Q: What does DFT-r2SCAN give for CaCTeO$_{5}$ (space group Pbca, no. 61)?
A: The square root of the a-axis mean-square displacement of Ca at 298 K is 0.098 Å, the rms displacement u$_{rms}$ of Ca along [010] at T = 298 K is 0.087 Å, the root-mean-square displacement of calcium along the c axis at 298 K is 0.086 Å, the square root of the a-axis mean-square displacement of C at 298 K is 0.095 Å, the rms displacement u$_{rms}$ of C along [010] at T = 298 K is 0.088 Å and the root-mean-square displacement of carbon along the c axis at 298 K is 0.080 Å.

Q: What does DFT-r2SCAN give for Rb4SnO4 (space group P-1)?
A: The square root of the a-axis mean-square displacement of O at 298 K is 0.144 Å, the rms displacement u$_{rms}$ of O along [010] at T = 298 K is 0.146 Å and the root-mean-square displacement of oxygen along the c axis at 298 K is 0.152 Å.

Q: What does DFT-r2SCAN give for silver tetrafluoroaurate (space group I4/mcm, no. 140)?
A: The root-mean-square displacement of silver along the c axis at 298 K is 0.127 Å, the root-mean-square displacement of silver perpendicular to the c axis at 298 K is 0.123 Å, the root-mean-square displacement of gold along the c axis at 298 K is 0.110 Å, the root-mean-square displacement of gold perpendicular to the c axis at 298 K is 0.104 Å, the root-mean-square displacement of fluorine along the c axis at 298 K is 0.143 Å and the root-mean-square displacement of fluorine perpendicular to the c axis at 298 K is 0.147 Å.

Q: What does r²SCAN+rVV10 give for NdSBr (space group P2$_{1}$/c, no. 14)?
A: The square root of the a-axis mean-square displacement of Nd at 298 K is 0.098 Å, the rms displacement u$_{rms}$ of Nd along [010] at T = 298 K is 0.087 Å, the root-mean-square displacement of neodymium along the c axis at 298 K is 0.097 Å, the square root of the a-axis mean-square displacement of S at 298 K is 0.114 Å, the rms displacement u$_{rms}$ of S along [010] at T = 298 K is 0.088 Å and the root-mean-square displacement of sulfur along the c axis at 298 K is 0.093 Å.

Task: estimate the r²SCAN+U result for MgFeVP$_{4}$O$_{14}$ (space group P1, no. 1).
Answer: square root of the a-axis mean-square displacement of O at 298 K 0.098 Å, rms displacement u$_{rms}$ of O along [010] at T = 298 K 0.099 Å and root-mean-square displacement of oxygen along the c axis at 298 K 0.095 Å

Q: What does DFT-r2SCAN give for Be$_{4}$BaLi$_{2}$O$_{6}$ (space group P4/ncc, no. 130)?
A: The root-mean-square displacement of oxygen along the c axis at 298 K is 0.072 Å and the root-mean-square displacement of oxygen perpendicular to the c axis at 298 K is 0.075 Å.

Q: What does DFT-r2SCAN give for YAgSeS (space group Cmm2)?
A: The square root of the a-axis mean-square displacement of Ag at 298 K is 0.130 Å, the rms displacement u$_{rms}$ of Ag along [010] at T = 298 K is 0.134 Å, the root-mean-square displacement of silver along the c axis at 298 K is 0.194 Å, the square root of the a-axis mean-square displacement of Y at 298 K is 0.098 Å, the rms displacement u$_{rms}$ of Y along [010] at T = 298 K is 0.095 Å and the root-mean-square displacement of yttrium along the c axis at 298 K is 0.093 Å.

Q: What does DFT-r2SCAN give for Na4GeO4 (space group P-1)?
A: The square root of the a-axis mean-square displacement of Na at 298 K is 0.111 Å, the rms displacement u$_{rms}$ of Na along [010] at T = 298 K is 0.110 Å, the root-mean-square displacement of sodium along the c axis at 298 K is 0.113 Å, the square root of the a-axis mean-square displacement of Ge at 298 K is 0.076 Å, the rms displacement u$_{rms}$ of Ge along [010] at T = 298 K is 0.074 Å and the root-mean-square displacement of germanium along the c axis at 298 K is 0.080 Å.

Q: What does r²SCAN+U give for lithium manganese dioxide (space group Pmmn, no. 59)?
A: The square root of the a-axis mean-square displacement of Li at 298 K is 0.114 Å, the rms displacement u$_{rms}$ of Li along [010] at T = 298 K is 0.183 Å, the root-mean-square displacement of lithium along the c axis at 298 K is 0.102 Å, the square root of the a-axis mean-square displacement of Mn at 298 K is 0.054 Å, the rms displacement u$_{rms}$ of Mn along [010] at T = 298 K is 0.076 Å and the root-mean-square displacement of manganese along the c axis at 298 K is 0.062 Å.

Q: What does r²SCAN+U give for BiNi2BP2O10 (space group P21/m)?
A: The square root of the a-axis mean-square displacement of B at 298 K is 0.066 Å, the rms displacement u$_{rms}$ of B along [010] at T = 298 K is 0.071 Å, the root-mean-square displacement of boron along the c axis at 298 K is 0.069 Å, the square root of the a-axis mean-square displacement of P at 298 K is 0.063 Å, the rms displacement u$_{rms}$ of P along [010] at T = 298 K is 0.058 Å and the root-mean-square displacement of phosphorus along the c axis at 298 K is 0.059 Å.

Q: What does r²SCAN+rVV10 give for ScSbSe3 (space group P21/m)?
A: The square root of the a-axis mean-square displacement of Se at 298 K is 0.102 Å, the rms displacement u$_{rms}$ of Se along [010] at T = 298 K is 0.096 Å and the root-mean-square displacement of selenium along the c axis at 298 K is 0.106 Å.

Task: estimate the DFT-r2SCAN result for AuCuS$_{4}$ (space group P2/c, no. 13).
Answer: square root of the a-axis mean-square displacement of Cu at 298 K 0.105 Å, rms displacement u$_{rms}$ of Cu along [010] at T = 298 K 0.131 Å, root-mean-square displacement of copper along the c axis at 298 K 0.112 Å, square root of the a-axis mean-square displacement of Au at 298 K 0.079 Å, rms displacement u$_{rms}$ of Au along [010] at T = 298 K 0.099 Å and root-mean-square displacement of gold along the c axis at 298 K 0.079 Å

Q: What does DFT-r2SCAN give for HP-clinoenstatite magnesium metasilicate?
A: The square root of the a-axis mean-square displacement of Mg at 298 K is 0.081 Å, the rms displacement u$_{rms}$ of Mg along [010] at T = 298 K is 0.074 Å, the root-mean-square displacement of magnesium along the c axis at 298 K is 0.068 Å, the square root of the a-axis mean-square displacement of Si at 298 K is 0.057 Å, the rms displacement u$_{rms}$ of Si along [010] at T = 298 K is 0.060 Å and the root-mean-square displacement of silicon along the c axis at 298 K is 0.057 Å.

Task: estimate the DFT-r2SCAN result for B19 PtMo.
Answer: square root of the a-axis mean-square displacement of Mo at 298 K 0.053 Å, rms displacement u$_{rms}$ of Mo along [010] at T = 298 K 0.054 Å, root-mean-square displacement of molybdenum along the c axis at 298 K 0.050 Å, square root of the a-axis mean-square displacement of Pt at 298 K 0.053 Å, rms displacement u$_{rms}$ of Pt along [010] at T = 298 K 0.050 Å and root-mean-square displacement of platinum along the c axis at 298 K 0.054 Å

Task: estimate the r²SCAN+U result for FeTeO$_{3}$F (space group P2$_{1}$/c, no. 14).
Answer: square root of the a-axis mean-square displacement of Fe at 298 K 0.088 Å, rms displacement u$_{rms}$ of Fe along [010] at T = 298 K 0.078 Å, root-mean-square displacement of iron along the c axis at 298 K 0.073 Å, square root of the a-axis mean-square displacement of Te at 298 K 0.078 Å, rms displacement u$_{rms}$ of Te along [010] at T = 298 K 0.086 Å and root-mean-square displacement of tellurium along the c axis at 298 K 0.070 Å

Q: What does DFT-r2SCAN give for CuAsTe (space group Pnma, no. 62)?
A: The square root of the a-axis mean-square displacement of Cu at 298 K is 0.114 Å, the rms displacement u$_{rms}$ of Cu along [010] at T = 298 K is 0.120 Å, the root-mean-square displacement of copper along the c axis at 298 K is 0.122 Å, the square root of the a-axis mean-square displacement of As at 298 K is 0.096 Å, the rms displacement u$_{rms}$ of As along [010] at T = 298 K is 0.112 Å and the root-mean-square displacement of arsenic along the c axis at 298 K is 0.105 Å.

Task: estimate the DFT-r2SCAN result for SnSrS$_{3}$ (space group Cmcm, no. 63).
Answer: square root of the a-axis mean-square displacement of Sr at 298 K 0.092 Å, rms displacement u$_{rms}$ of Sr along [010] at T = 298 K 0.115 Å, root-mean-square displacement of strontium along the c axis at 298 K 0.103 Å, square root of the a-axis mean-square displacement of Sn at 298 K 0.085 Å, rms displacement u$_{rms}$ of Sn along [010] at T = 298 K 0.094 Å and root-mean-square displacement of tin along the c axis at 298 K 0.085 Å

Q: What does DFT-r2SCAN give for Tm2SiO5 (space group P21/c)?
A: The square root of the a-axis mean-square displacement of Tm at 298 K is 0.067 Å, the rms displacement u$_{rms}$ of Tm along [010] at T = 298 K is 0.061 Å, the root-mean-square displacement of thulium along the c axis at 298 K is 0.067 Å, the square root of the a-axis mean-square displacement of Si at 298 K is 0.062 Å, the rms displacement u$_{rms}$ of Si along [010] at T = 298 K is 0.057 Å and the root-mean-square displacement of silicon along the c axis at 298 K is 0.063 Å.

Q: What does r²SCAN+U give for CoGaRhO4 (space group P4122)?
A: The root-mean-square displacement of cobalt along the c axis at 298 K is 0.069 Å, the root-mean-square displacement of cobalt perpendicular to the c axis at 298 K is 0.068 Å, the root-mean-square displacement of gallium along the c axis at 298 K is 0.063 Å, the root-mean-square displacement of gallium perpendicular to the c axis at 298 K is 0.062 Å, the root-mean-square displacement of rhodium along the c axis at 298 K is 0.052 Å and the root-mean-square displacement of rhodium perpendicular to the c axis at 298 K is 0.052 Å.

Task: estimate the DFT-r2SCAN result for CaRhRuO6 (space group P-31c).
Answer: root-mean-square displacement of calcium along the c axis at 298 K 0.085 Å, root-mean-square displacement of calcium perpendicular to the c axis at 298 K 0.096 Å, root-mean-square displacement of rhodium along the c axis at 298 K 0.080 Å, root-mean-square displacement of rhodium perpendicular to the c axis at 298 K 0.076 Å, root-mean-square displacement of ruthenium along the c axis at 298 K 0.085 Å and root-mean-square displacement of ruthenium perpendicular to the c axis at 298 K 0.072 Å

Task: estimate the DFT-r2SCAN result for chlorothionite K$_{2}$CuSO$_{4}$Cl$_{2}$.
Answer: square root of the a-axis mean-square displacement of K at 298 K 0.141 Å, rms displacement u$_{rms}$ of K along [010] at T = 298 K 0.154 Å, root-mean-square displacement of potassium along the c axis at 298 K 0.167 Å, square root of the a-axis mean-square displacement of Cu at 298 K 0.127 Å, rms displacement u$_{rms}$ of Cu along [010] at T = 298 K 0.205 Å and root-mean-square displacement of copper along the c axis at 298 K 0.126 Å

Task: estimate the r²SCAN+U result for VCoO$_{4}$ (space group Cmcm, no. 63).
Answer: square root of the a-axis mean-square displacement of O at 298 K 0.075 Å, rms displacement u$_{rms}$ of O along [010] at T = 298 K 0.074 Å and root-mean-square displacement of oxygen along the c axis at 298 K 0.073 Å

Task: estimate the DFT-r2SCAN result for Lu$_{2}$BaS$_{4}$ (space group Pnma, no. 62).
Answer: square root of the a-axis mean-square displacement of S at 298 K 0.088 Å, rms displacement u$_{rms}$ of S along [010] at T = 298 K 0.083 Å and root-mean-square displacement of sulfur along the c axis at 298 K 0.089 Å

Q: What does r²SCAN+U give for h-yttrium manganate (space group P6$_{3}$cm, no. 185)?
A: The root-mean-square displacement of yttrium along the c axis at 298 K is 0.069 Å, the root-mean-square displacement of yttrium perpendicular to the c axis at 298 K is 0.059 Å, the root-mean-square displacement of manganese along the c axis at 298 K is 0.053 Å, the root-mean-square displacement of manganese perpendicular to the c axis at 298 K is 0.076 Å, the root-mean-square displacement of oxygen along the c axis at 298 K is 0.067 Å and the root-mean-square displacement of oxygen perpendicular to the c axis at 298 K is 0.075 Å.

Q: What does DFT-r2SCAN give for CsH2PO3 (space group P21/c)?
A: The square root of the a-axis mean-square displacement of P at 298 K is 0.156 Å, the rms displacement u$_{rms}$ of P along [010] at T = 298 K is 0.174 Å, the root-mean-square displacement of phosphorus along the c axis at 298 K is 0.152 Å, the square root of the a-axis mean-square displacement of O at 298 K is 0.196 Å, the rms displacement u$_{rms}$ of O along [010] at T = 298 K is 0.223 Å and the root-mean-square displacement of oxygen along the c axis at 298 K is 0.168 Å.

Q: What does r²SCAN+rVV10 give for CH$_{5}$B$_{9}$Br$_{5}$Cs (space group P4/nmm, no. 129)?
A: The root-mean-square displacement of hydrogen along the c axis at 298 K is 0.212 Å, the root-mean-square displacement of hydrogen perpendicular to the c axis at 298 K is 0.228 Å, the root-mean-square displacement of bromine along the c axis at 298 K is 0.193 Å and the root-mean-square displacement of bromine perpendicular to the c axis at 298 K is 0.184 Å.

Task: estimate the DFT-r2SCAN result for Sr2Cu2ZnO2S2 (space group I4/mmm).
Answer: root-mean-square displacement of strontium along the c axis at 298 K 0.085 Å, root-mean-square displacement of strontium perpendicular to the c axis at 298 K 0.086 Å, root-mean-square displacement of copper along the c axis at 298 K 0.128 Å, root-mean-square displacement of copper perpendicular to the c axis at 298 K 0.154 Å, root-mean-square displacement of zinc along the c axis at 298 K 0.149 Å and root-mean-square displacement of zinc perpendicular to the c axis at 298 K 0.066 Å